Calculated properties

monoclinic C7H10F6O3 (P21, no. 4) by r²SCAN+rVV10 -> energy above the hull (EAH) 218 meV per atom, cohesive energy 4.41 eV atom⁻¹, mass density 1.82 g/cm³
triclinic Ni4CuLa5Sr5O20 (P1, no. 1) by r²SCAN+U -> energy above the hull (EAH) 3 meV per atom, mass density 6.37 g/cm³
hexagonal rubidium osmium oxide (RbOsO3) (P63/mmc, no. 194) by r²SCAN -> energy above the hull (EAH) 28 meV per atom, cohesive energy 4.87 eV atom⁻¹, mass density 6.43 g/cm³, formation energy with SOC -1.388 eV atom⁻¹
trigonal sodium indium neptunium chloride (NaInNpCl6) (P-31c, no. 163) by r²SCAN+U -> energy above the hull (EAH) 120 meV per atom, mass density 3.37 g/cm³
orthorhombic Rb5(HF2)F4·2H2O (Pccn, no. 56) by r²SCAN -> energy above the hull (EAH) 0.0 meV per atom, cohesive energy 3.64 eV atom⁻¹, mass density 3.42 g/cm³
CsRbAl2I8 (R-3) by r²SCAN+rVV10 -> energy above the hull (EAH) 15 meV per atom, cohesive energy 2.87 eV atom⁻¹, mass density 3.92 g/cm³, formation energy with SOC -1.128 eV atom⁻¹
orthorhombic CrSr2O4Cl (Pbcm, no. 57) by r²SCAN+U -> energy above the hull (EAH) 0.0 meV per atom, mass density 3.90 g/cm³
Rb2VO3 (Cmcm) by r²SCAN+U -> energy above the hull (EAH) 20 meV per atom, mass density 4.39 g/cm³
monoclinic rubidium scandium uranium telluride (Rb2Sc2UTe6) (C2/m, no. 12) by r²SCAN+rVV10 -> energy above the hull (EAH) 18 meV per atom, cohesive energy 4.17 eV atom⁻¹, mass density 5.11 g/cm³
monoclinic CuSO4·3H2O (Cc, no. 9) by r²SCAN -> energy above the hull (EAH) 0.0 meV per atom, cohesive energy 3.85 eV atom⁻¹, mass density 2.69 g/cm³; vs lab value: density = 2.68 g/cm³ (bonattite, calculated from unit cell, X-ray)
orthorhombic barium iron fluoride (Ba3FeF9) (Pnma, no. 62) by r²SCAN+U -> energy above the hull (EAH) 3 meV per atom, mass density 4.93 g/cm³
monoclinic zinc molybdenum oxide (ZnMo2O7) (P21, no. 4) by r²SCAN -> energy above the hull (EAH) 70 meV per atom, cohesive energy 5.21 eV atom⁻¹, mass density 4.09 g/cm³
triclinic strontium iron niobium oxide (Sr3FeNb2O9) (P-1, no. 2) by r²SCAN+U -> energy above the hull (EAH) 6 meV per atom, mass density 5.50 g/cm³
rhombohedral barium titanium ruthenium oxide (Ba4TiRu3O12) (R-3m, no. 166) by r²SCAN -> energy above the hull (EAH) 3 meV per atom, cohesive energy 5.69 eV atom⁻¹, mass density 6.71 g/cm³
trigonal potassium nickel indium fluoride (KNiInF6) (P-31c, no. 163) by r²SCAN+U -> energy above the hull (EAH) 28 meV per atom, mass density 3.71 g/cm³
C10H10N2O (P-1) by r²SCAN+rVV10 -> energy above the hull (EAH) 200 meV per atom, cohesive energy 5.00 eV atom⁻¹, mass density 1.47 g/cm³